Cd4Zn2SeS3Te2 in C2; DFT (LDA) (remark: doubtful: it includes the strain energy of another functional's geometry); ΔE_mix vs. I-4m2 Cd2ZnS2Te and I-4m2 Cd2ZnSe2Te: 1.581 meV/atom